DFT results

r2SCAN+SOC run on AlLu2Si2 (Immm) finished: volume of the unit cell (10 atoms) = 188.0 Å³
GGA-PBEsol run on Cu4Zr6LuY (I4mm) finished: volume of the unit cell (24 atoms) = 467.7 Å³
r2SCAN+rVV10 run on AlPS4 (I222) finished: volume of the unit cell = 292.0 Å³, number of atoms in the cell = 12, volume per atom = 24.33 Å³
PET-OMat-S (machine-learned potential) run on Si3C2Ge (Pmm2) finished: volume of the unit cell = 160.7 Å³, number of formula units Z = 2
SG4 run on AlGa2PTe3 (Cm) finished: volume of the unit cell (Z = 2) = 374.5 Å³, volume per atom = 26.75 Å³
GGA-PBEsol run on Mg2CaBaP2H2 (Imma) finished: volume of the unit cell = 609.1 Å³, number of formula units Z = 4
HSE run on Sr4BaO5 (C2/m) finished: volume of the unit cell (20 atoms) = 358.3 Å³
EAM (force field) run on L12 AuPd3 finished: volume of the unit cell (Z = 1) = 61.09 Å³
LDA run on 3R-MoS2 (R3m) finished: volume of the unit cell (hexagonal axes, Z = 3) = 152.5 Å³
GGA-PBEsol run on Cu4Ge (I4/m) finished: volume of the unit cell = 120.1 Å³, number of atoms in the cell = 10, volume per atom = 12.01 Å³
MACE-MPA-0 (a learned potential that was trained on PBE), at its own relaxed structure and not DFT's run on cerussite (PbCO3) finished: volume of the unit cell = 287.2 Å³, number of atoms in the cell = 20, volume per atom = 14.36 Å³
SevenNet-0 (machine-learned potential) run on Sc2LuLaO6 (P4/mmm) finished: volume of the unit cell = 131.7 Å³, number of atoms in the cell = 10
r2SCAN+rVV10 run on PtEu3Cl3 (I4132) finished: volume of the unit cell (56 atoms) = 1620 Å³, volume per atom = 28.92 Å³
r²SCAN run on Cd3HgTe4 (P-43m) finished: volume of the unit cell = 282.5 Å³, number of formula units Z = 1
PET-OMat-S (machine-learned potential) run on CaCdSSe (Pmm2) finished: volume of the unit cell (Z = 1) = 122.8 Å³
vdW-DF2 run on A15 Mo3Ga (Pm-3n) finished: volume of the unit cell (8 atoms) = 130.6 Å³
r²SCAN run on MoIn2O3 (P21/c) finished: volume of the unit cell = 787.2 Å³, number of formula units Z = 8
r²SCAN run on IrMnSc2 (Fm-3m) finished: volume of the unit cell (Z = 4) = 285.0 Å³
LDA run on Co6N (P-31m) finished: volume of the unit cell (Z = 1) = 66.08 Å³
GGA-PBE run on Ca2BiTaO6 (P4/mmm) finished: volume of the unit cell (Z = 1) = 152.5 Å³
r²SCAN run on Al2PbSb2O7 (R32) finished: volume of the unit cell (hexagonal axes) = 586.8 Å³, number of formula units Z = 3, volume per atom = 16.30 Å³
r2SCAN+rVV10 run on infinite-layer CuCaO2 finished: volume of the unit cell (Z = 1) = 46.00 Å³, volume per atom = 11.50 Å³
PET-OMat-S (machine-learned potential) run on CdHg3S4 (P-43m) finished: volume of the unit cell = 214.1 Å³, number of formula units Z = 1
GGA-PBEsol run on CoFeRu4Sc6 (P4/mmm) finished: volume of the unit cell = 186.8 Å³, number of formula units Z = 1